Calculated properties

tetragonal Sn2NbTi5 (space group P-4m2) by r2SCAN → colour CIELAB (L*) 79, colour CIELAB (a*) 1, colour CIELAB (b*) 3, colour CIELAB (C*) 3
rhombohedral Cr3ScMg2S8 (space group R-3m), evaluated at temperature T = 300 K by r2SCAN → cubic forces at classical thermal displacements percent of harmonic 16, four phonon percent of heat carrying phonons scattering 5, tunnelling percent of conductivity 2